According to RPA, on RPBE's structures, the (100) surface of B19 MoRh (space group Pmma) (sites: 2) has a RPA adsorption energy of CO of -1.38 eV.